DFT results

At the a learned potential, harmonic, on a structure that the potential relaxed and DFT didn't level, FeSb3C8N8H20F24 [P1, No. 1] shows a minimum optical mode frequency at Γ from a machine-learning force field (MLFF, imaginary modes negative) of 31 cm^-1, a highest zone-centre mode wavenumber from an ML force field neglecting LO/TO splitting of 3444 cm^-1, a minimum phonon frequency over cell-doubling q-points with a machine-learned interatomic potential (negative values denote imaginary frequencies) of 23 cm^-1, a largest imaginary phonon frequency from a machine-learning potential (given as negative, 0 if none) of 0 cm^-1, a MLIP maximum phonon frequency of 3450 cm^-1 and an average phonon frequency from a machine-learning interatomic potential of 872 cm^-1.